Simulation summary

We ran revTPSS on NbCrO4 in I-4m2 and found that its total magnetic moment is 2.99 μB/formula unit.